| Compound | Symmetry | System | Functional | Remark | Result |
|---|---|---|---|---|---|
| rock-salt BaSe | - | substitutional O on the Se site | r2SCAN+rVV10 with HSE06 band edges | - | zero phonon line (electron capture at charge +1) 2.63 eV; relaxation energy (electron capture at charge +1) 0.63 eV; mean phonon energy (electron capture at charge +1) 14 meV; lower bound on the Huang Rhys factor (electron capture at charge +1) 45.0; classical barrier to nonradiative capture (electron capture at charge +1) 1.58 eV; emission peak if radiative (electron capture at charge +1) 2.00 eV |
| Cs2TeI6 | Fm-3m | Ba on Cs's site | r2SCAN+rVV10 with HSE06 band edges | further charges may be stable | zero phonon line (hole capture at charge 0) 1.44 eV; relaxation energy (hole capture at charge 0) 0.59 eV; mean phonon energy (hole capture at charge 0) 10 meV; lower bound on the Huang Rhys factor (hole capture at charge 0) 61.4; classical barrier to nonradiative capture (hole capture at charge 0) 0.31 eV; emission peak if radiative (hole capture at charge 0) 0.85 eV |
| Y4Si2O7S3 | I41/amd, no. 141 | substitutional Cr on the Y site, on the 16g position, fractional coordinates 0.17, 0.42, 0.88 | r2SCAN with HSE06 band edges | - | zero phonon line (hole capture at charge -1) 1.85 eV; relaxation energy (hole capture at charge -1) 0.83 eV; mean phonon energy (hole capture at charge -1) 50 meV; lower bound on the Huang Rhys factor (hole capture at charge -1) 16.5; classical barrier to nonradiative capture (hole capture at charge -1) 0.31 eV; emission peak if radiative (hole capture at charge -1) 1.01 eV |
| Li2CN2 | I4/mmm | interstitial N | r2SCAN with HSE06 band edges | - | zero phonon line (hole capture at charge 0) 2.61 eV; relaxation energy (hole capture at charge 0) 0.92 eV; mean phonon energy (hole capture at charge 0) 137 meV; lower bound on the Huang Rhys factor (hole capture at charge 0) 6.7; classical barrier to nonradiative capture (hole capture at charge 0) 0.78 eV; emission peak if radiative (hole capture at charge 0) 1.69 eV |